Computed values

BaNi6Al12 (R-3m)
functional: DFT-r2SCAN
spectral extent of optical hyperbolicity: 0.00 eV
⟨ε2^inter⟩ (800–2500 nm): 44

inverse Heusler Fe2CuAl
functional: DFT-HSE06
calculated energy gap: 0.00 eV

BaAg2SiS4 (I222), (0 1 1) surface
functional: r²SCAN+rVV10
surface energy γ: 0.63 J/m²

KLiCdSe2 (P3m1)
functional: r²SCAN+rVV10
electric field gradient Vzz at K: -1.05 ×10²¹ V/m²
K-site field-gradient asymmetry parameter: 0.00
magnitude of CQ(K): 1.53 MHz
highest K NQR frequency: 0.766 MHz
electric field gradient Vzz at Li: 0.152 ×10²¹ V/m²
Li-site field-gradient asymmetry parameter: 0.00

Rb2BiCo3F12 (C2/m)
functional: r²SCAN+U
b-axis hole mass mh,b: 4.0 mₑ

SrCa5Bi6 (P2/m)
functional: r²SCAN+rVV10
interband contribution to ε2 at 3 eV: 7.6
interband contribution to ε2 at 5 eV: 7.7

ordered In0.5Al0.5Sb (P-4m2), Mg-on-In substitution
functional: DFT-HSE06
trap level Et − Ev (0/-): 0.03 eV
trap depth Ec − Et (0/-): 1.23 eV

HfTi3C3N (R3m), Bi-on-Hf substitution, sublattice concentration 1/4
functional: DFT-PBEsol
N(E) within ~0.4 eV of EF: 0.186 states/eV per atom

Ba3Au2Al3 (Cmcm)
functional: DFT-r2SCAN
Fermi-level density of states: 0.61 per eV per atom

ZnNi2Br6 (P-31m), using the CdNi2Br6 cell parameters
functional: DD-r²SCANH
calculated energy gap: 4.13 eV

SrAu4Cd2 (I4/mmm), (3 1 2) surface
functional: DFT-r2SCAN
work function Φ: 4.04 eV

Ca2LaVN4 (Pmn21)
functional: r²SCAN shifted to the HSE06 gap
refractive index for 589 nm light polarised parallel to the a-axis: 2.66
nb(589 nm): 2.57
refractive index along the c axis at 589 nm: 2.53

CdZn3S3Te (Cm), +3% [100] uniaxial strain, lateral dimensions fixed
functional: DFT-PBEsol
lowest Γ-point phonon frequency excluding acoustic modes (imaginary reported as negative): 33.14 cm⁻¹

FrCoF4 (P-1)
functional: r²SCAN+U
closest Co–F contact distance: 1.79 angstrom
closest Fr–F contact distance: 3.12 angstrom

Ta2W2Mo (R-3m), (11-20) surface, 9.0 Å slab
functional: DFT-PBEsol
calculated energy gap: 0.00 eV

MnSn2 (I4/mcm)
functional: DFT-r2SCAN
E_f: 0.01 eV per atom
measured: formation enthalpy -27.4 kJ/mol (tetragonal, 298 K)